Computed values

r²SCAN run on InNb₂C in P3̄m1, no. 164 finished: ΔEf = -0.4 eV per atom
r²SCAN run on RuAsP in Pmn21 finished: high-frequency dielectric constant = 18.57